Computed values

r2SCAN gives Pb12Ta9O20F29 (I4/m) a unit-cell volume (140 atoms) of 2043 Å³ and a volume per atom of 14.59 Å³. r2SCAN+rVV10 predicts that MgB4O7 (Pmn2_1) has a unit-cell volume of 194.9 Å³, a number of formula units Z of 2 and a volume per atom of 8.120 Å³. r2SCAN gives the lanthanum yttrium thallium selenide La2YTl3Se6 (C2/m) a unit-cell volume of 751.5 Å³ and a number of formula units Z of 2. r2SCAN gives YMgGeCl (P3m1) a unit-cell volume of 103.6 Å³ and a number of atoms in the cell of 4. r2SCAN predicts that intermetallic Cr2Fe5 (I4/mmm) has a unit-cell volume of 161.4 Å³ and a number of atoms in the cell of 14. PBEsol predicts that the manganese aluminum germanide MnAl2Ge (P6_3/mmc) has a unit-cell volume of 113.8 Å³ and a number of formula units Z of 2. PBEsol+SOC predicts that rock-salt YS (Fm-3m) has a unit-cell volume (Z = 4) of 162.8 Å³. PET-MAD-S 1.6 (machine-learned potential) predicts that SnPbAuCl7 (P1) has a unit-cell volume of 280.5 Å³ and a number of atoms in the cell of 10. PET-OMat-S (machine-learned potential) gives the hafnium phosphide Hf2P3 (Cmcm) a unit-cell volume (20 atoms) of 362.4 Å³. PET-OMat-S (machine-learned potential) gives intermetallic SrIn4AgPd2 (Immm) a unit-cell volume of 371.6 Å³, a number of atoms in the cell of 16 and a volume per atom of 23.22 Å³. r2SCAN predicts that the gallium aluminum antimonide Ga2AlSb3 (I-4m2) has a unit-cell volume (12 atoms) of 349.2 Å³. PBE+U gives Li2Ni3TeO8 (R-3m) a unit-cell volume (hexagonal axes, Z = 3) of 448.6 Å³. r2SCAN+D3(BJ) predicts that the titanium tin sulfide TiSnS4 (Cm) has a unit-cell volume of 255.6 Å³ and a number of atoms in the cell of 12. r2SCAN gives ordered Rb2Al0.5In0.5Ga2 (Imm2) a unit-cell volume (20 atoms) of 624.6 Å³. PET-MAD-S 1.6+D3(BJ) (machine-learned potential) gives rocksalt AgBr a unit-cell volume of 189.8 Å³ and a number of atoms in the cell of 8. PBEsol predicts that Ge13Si3 (R3m) has a unit-cell volume (hexagonal axes) of 1066 Å³ and a number of formula units Z of 3. rev-vdW-DF2 predicts that AlSe (R-3m) has a unit-cell volume (hexagonal axes) of 303.8 Å³ and a number of atoms in the cell of 12. PBEsol gives intermetallic RuNi3 (I4/mmm) a unit-cell volume (Z = 2) of 88.87 Å³ and a volume per atom of 11.11 Å³. CHGNet 0.3.0+D3(BJ) (machine-learned potential) predicts that Ga3NAs2 (I-4m2) has a unit-cell volume (Z = 2) of 220.4 Å³. optB86b-vdW gives the indium niobium fluoride InNbF8 (P-1) a unit-cell volume (Z = 2) of 331.4 Å³. optB88-vdW predicts that the tungsten phosphide WP (P-6m2) has a unit-cell volume (Z = 1) of 29.85 Å³ and a volume per atom of 14.92 Å³. WC gives intermetallic BaY3Pd (Pm-3m) a unit-cell volume (5 atoms) of 168.8 Å³. PBEsol gives TiRu4SiGe2 (Pmmm) a unit-cell volume of 106.4 Å³ and a number of formula units Z of 1. PBE gives intermetallic ZnTiPt2 (Fm-3m) a unit-cell volume of 245.2 Å³ and a number of formula units Z of 4.